We ran PET-OMat-S (machine-learned potential) on C2NNbTi2 (Amm2) (remark: without LO-TO splitting) and found that its top zone-centre optical mode is 577 1/cm.

We ran r2SCAN+U on Ba2F8Mo (C2/m) (remark: has imaginary modes; without LO-TO splitting) and found that its top zone-centre optical mode is 612 1/cm.